Calculated properties

## Rh8Pd (I4/mmm, no. 139)
r2SCAN results
absorption cross section per unit volume of a small sphere in water from 400 to 700 nm: 6.3 μm²/μm³
absorption cross section per unit volume of a small sphere in water from 700 to 1350 nm: 1.4 μm²/μm³